When Nb3Mn8Zn (space group Cm) is calculated with r2SCAN, the worst-axis ρ0λ is 32.9 ×10⁻¹⁶ Ω m² and the degree of transport spin polarisation is 11 %.